Calculated properties

r²SCAN run on Al3Ti3C5 in P63/mmc, No. 194 finished: energy above hull = 35 meV/atom, cohesive energy = 6.31 eV/atom, states at Fermi level = 0.11 per eV per atom, unenhanced Sommerfeld coefficient = 2.9 mJ/(mol K²), density = 4.04 g/cm³
r²SCAN run on Mg5Ga5Al2 in C2/m finished: energy above hull = 73 meV/atom, cohesive energy = 2.57 eV/atom, states at Fermi level = 0.32 per eV per atom, unenhanced Sommerfeld coefficient = 9.1 mJ/(mol K²), density = 3.85 g/cm³
r²SCAN run on Ca4MgAl3 in Pbcm finished: energy above hull = 2 meV/atom, cohesive energy = 2.85 eV/atom, states at Fermi level = 0.36 per eV per atom, unenhanced Sommerfeld coefficient = 6.80 mJ/(mol K²), density = 2.02 g/cm³
r²SCAN run on Zr5Hf in P6/mmm, No. 191 finished: energy above hull = 1 meV/atom, cohesive energy = 5.82 eV/atom, states at Fermi level = 0.76 per eV per atom, unenhanced Sommerfeld coefficient = 10.68 mJ/(mol K²), density = 7.67 g/cm³, formation energy with spin-orbit coupling = -0.015 eV/atom
r²SCAN run on AlGaTi4C2 in P-6m2, No. 187 finished: energy above hull = 0.0 meV/atom, cohesive energy = 5.87 eV/atom, states at Fermi level = 0.31 per eV per atom, unenhanced Sommerfeld coefficient = 5.92 mJ/(mol K²), density = 4.72 g/cm³
r²SCAN run on AlZn5Ba4 in I4mm, No. 107 finished: energy above hull = 98 meV/atom, cohesive energy = 2.04 eV/atom, states at Fermi level = 0.45 per eV per atom, unenhanced Sommerfeld coefficient = 10.5 mJ/(mol K²), density = 4.64 g/cm³
r²SCAN run on Y6SbAs2S3 in C2/m finished: energy above hull = 31 meV/atom, cohesive energy = 5.45 eV/atom, states at Fermi level = 0.33 per eV per atom, unenhanced Sommerfeld coefficient = 9.4 mJ/(mol K²), density = 5.25 g/cm³, formation energy with spin-orbit coupling = -1.964 eV/atom
r²SCAN run on FeW3V4 in P4/mmm, No. 123 finished: energy above hull = 24 meV/atom, cohesive energy = 5.98 eV/atom, states at Fermi level = 0.50 per eV per atom, unenhanced Sommerfeld coefficient = 9.52 mJ/(mol K²), density = 12.01 g/cm³, formation energy with spin-orbit coupling = -0.061 eV/atom
r²SCAN run on GaInAu6Sr2 in C2/m, No. 12 finished: energy above hull = 90 meV/atom, cohesive energy = 3.46 eV/atom, states at Fermi level = 0.39 per eV per atom, unenhanced Sommerfeld coefficient = 9.1 mJ/(mol K²), density = 10.61 g/cm³, formation energy with spin-orbit coupling = -0.523 eV/atom
r²SCAN run on MoCrP in Pnma finished: energy above hull = 52 meV/atom, cohesive energy = 4.59 eV/atom, states at Fermi level = 0.68 per eV per atom, unenhanced Sommerfeld coefficient = 4.83 mJ/(mol K²), density = 7.64 g/cm³
r²SCAN run on Ga12Pd6Sr in R-3m, No. 166 finished: energy above hull = 48 meV/atom, cohesive energy = 3.69 eV/atom, states at Fermi level = 0.21 per eV per atom, unenhanced Sommerfeld coefficient = 9.5 mJ/(mol K²), density = 7.91 g/cm³
r2SCAN+rVV10 run on Sr7Sb3N2 in I4/mmm, No. 139 finished: energy above hull = 27 meV/atom, cohesive energy = 3.78 eV/atom, states at Fermi level = 0.36 per eV per atom, unenhanced Sommerfeld coefficient = 10.3 mJ/(mol K²), density = 4.72 g/cm³, formation energy with spin-orbit coupling = -1.152 eV/atom
r2SCAN+rVV10 run on YLa2As3 in P-3m1, No. 164 finished: energy above hull = 12 meV/atom, cohesive energy = 5.48 eV/atom, states at Fermi level = 0.05 per eV per atom, unenhanced Sommerfeld coefficient = 0.66 mJ/(mol K²), density = 5.90 g/cm³
r²SCAN run on Al5ZnPd6 in Immm, No. 71 finished: energy above hull = 25 meV/atom, cohesive energy = 4.52 eV/atom, states at Fermi level = 0.30 per eV per atom, unenhanced Sommerfeld coefficient = 8.5 mJ/(mol K²), density = 8.20 g/cm³
r²SCAN run on HfY4P5 in I4/mmm, No. 139 finished: energy above hull = 35 meV/atom, cohesive energy = 5.73 eV/atom, states at Fermi level = 0.18 per eV per atom, unenhanced Sommerfeld coefficient = 4.1 mJ/(mol K²), density = 5.27 g/cm³, formation energy with spin-orbit coupling = -1.749 eV/atom
r2SCAN+rVV10 run on PdBaBr5 in C2/c, No. 15 finished: energy above hull = 31 meV/atom, cohesive energy = 3.28 eV/atom, states at Fermi level = 0.05 per eV per atom, unenhanced Sommerfeld coefficient = 0.84 mJ/(mol K²), density = 5.25 g/cm³